First-principles data

| crystal | theory | resistivity times mean free path along worst axis [×10⁻¹⁶ Ω m²] |
|---|---|---|
| orthorhombic PdSn | r²SCAN | 22.0 |